Computed values

- W4Cr (I4/m): DFT (r2SCAN) unit cell volume 150.9 Å³, number of formula units Z 2
- ClInTe (C2/m, #12): r²SCAN+rVV10 unit cell volume (12 atoms) 361.6 Å³, volume per atom 30.13 Å³
- As3Ga6NP2 (P31m, #157): DFT (r2SCAN) unit cell volume (12 atoms) 235.7 Å³
- TiP2S6 (Fdd2): DFT-PBEsol unit cell volume 1853 Å³, number of formula units Z 8
- Ni6S2Si (I4mm, #107): DFT-PBEsol unit cell volume 211.8 Å³, number of atoms in the cell 18
- lithium molybdenum fluoride (LiMoF6) (P-1, #2): r²SCAN+U unit cell volume (8 atoms) 102.2 Å³, volume per atom 12.77 Å³
- nickel phosphide (NiP) (Cmcm, #63): hybrid DFT (HSE06) unit cell volume 95.97 Å³, number of formula units Z 4
- B3In2P2Sb3 (Imm2, #44): hybrid DFT (HSE06) unit cell volume 437.4 Å³, number of atoms in the cell 20
- Al4GeO8 (C2/m, #12): rigid-ion Morse (force field) unit cell volume (26 atoms) 248.9 Å³
- Ga3AlP4 (Amm2): PET-OMAD-S (machine-learned potential) unit cell volume 323.2 Å³, number of atoms in the cell 16
- InI (Pm-3m): DFT (LDA) unit cell volume 65.44 Å³, number of atoms in the cell 2
- lead zinc telluride (PbZnTe2) (P6_3mc, #186): PBE+D3(BJ) unit cell volume (8 atoms) 271.8 Å³